amorphous Al35Sn31In20Ga14 oxide / r2SCAN+rVV10 (remark: a learned potential made the glass) / minimum thermal conductivity at 300 K (Cahill-Pohl model) 1.1 W m⁻¹ K⁻¹ / Cahill-Pohl minimum thermal conductivity at high temperature 1.2 W m⁻¹ K⁻¹ / longitudinal sound velocity vl 5.70 km s⁻¹ / transverse sound speed cT 3.00 km s⁻¹